Calculated properties

La2O (P4/mmm) by r²SCAN -> superconducting gap Δ 2.1 meV, relative variation of the superconducting energy gap Δ 40 %, superconducting London penetration depth 58 nm, superconducting coherence length 20 nm, electronic heat capacity coefficient renormalised by electron-phonon coupling 18 mJ/(K² mol of formula units), electronic density of states N(EF) for both spin directions 1.03 per eV per atom
tetragonal CaSi3 (I4/mmm) by r²SCAN -> superconducting gap Δ 0.31 meV, relative variation of the superconducting energy gap Δ 27 %, superconducting London penetration depth 53 nm, superconducting coherence length 320 nm, electronic heat capacity coefficient renormalised by electron-phonon coupling 4.0 mJ/(K² mol of formula units), electronic density of states N(EF) for both spin directions 0.28 per eV per atom